DFT results

We ran r2SCAN on Mn3Al2Ge (Cmmm) and found that its conventional cell volume is 166.6 Å³ and its number of formula units Z is 2.
When CrAs2 (Pa-3) is calculated with PBEsol, the conventional cell volume (Z = 4) is 215.3 Å³.
We ran SevenNet-0 (machine-learned potential) on Pb2InNbO6 (Amm2) and found that its conventional cell volume is 305.7 Å³ and its number of formula units Z is 2.
We ran PBE+U on TbMn4Co3O12 (Im-3) and found that its conventional cell volume (Z = 2) is 410.8 Å³.
We ran MACE-MPA-0 (machine-learned potential) on PtSiGe (Pmn21) and found that its conventional cell volume (Z = 2) is 102.9 Å³.
We ran PBEsol on ZnBi2 (P6/mmm) and found that its conventional cell volume (3 atoms) is 82.52 Å³ and its volume per atom is 27.51 Å³.
We ran WC on Co (Fd-3m) and found that its conventional cell volume (24 atoms) is 263.9 Å³.
When Ti4CoGa3 (P4/mmm) is calculated with r2SCAN, the conventional cell volume is 118.2 Å³ and the number of formula units Z is 1.
We ran r2SCAN on Ca2Sm2MgMn4As4O4 (I4/mmm) and found that its conventional cell volume is 580.0 Å³ and its number of atoms in the cell is 34.
When ZnSe (P63/mmc) is calculated with PET-OMAD-S (machine-learned potential), the conventional cell volume (4 atoms) is 74.04 Å³ and the volume per atom is 18.51 Å³.
We ran PET-OMat-S+D3(BJ) (machine-learned potential) on AlGa2N3 (P-3m1) and found that its conventional cell volume is 54.42 Å³ and its number of atoms in the cell is 6.
When Ta2VO6 (Cmmm) is calculated with PET-OMat-S (machine-learned potential), the conventional cell volume (Z = 4) is 431.3 Å³.
When Li11CuZr4Nb4Te8O48 (P1) is calculated with r2SCANh, the conventional cell volume (Z = 1) is 833.0 Å³ and the volume per atom is 10.96 Å³.
When BeAl2SiN4 (I-42m) is calculated with r2SCAN, the conventional cell volume (Z = 2) is 150.4 Å³ and the volume per atom is 9.400 Å³.
When SnSiO4 (C2) is calculated with LDA, the conventional cell volume is 399.4 Å³ and the number of formula units Z is 4.
We ran PBEsol on HfV2Mn3 (P4/mmm) and found that its conventional cell volume (Z = 1) is 75.86 Å³.
We ran PBEsol on In2Al2AsP3 (P3m1) and found that its conventional cell volume is 187.4 Å³ and its number of atoms in the cell is 8.
When TiTaRu4Al2 (P4/mmm) is calculated with HSE06, the conventional cell volume (Z = 1) is 112.3 Å³.
When delta-Ni2Al3 is calculated with r2SCAN, the conventional cell volume (Z = 1) is 67.46 Å³.
When C5H5BrIN (P21/m) is calculated with HSE06+D3, the conventional cell volume (Z = 2) is 388.5 Å³ and the volume per atom is 14.94 Å³.
When C20H16Br2 (P-1) is calculated with HSE06+D3, the conventional cell volume is 404.8 Å³ and the number of atoms in the cell is 38.
We ran PET-OMAD-S (machine-learned potential) on MoP (P-6m2) and found that its conventional cell volume (Z = 1) is 28.15 Å³.
We ran r2SCAN+rVV10 on GaBH4 (F-43m) and found that its conventional cell volume is 256.1 Å³ and its number of formula units Z is 4.
We ran r2SCAN on W8Fe (I4/mmm) and found that its conventional cell volume (Z = 2) is 279.5 Å³ and its volume per atom is 15.53 Å³.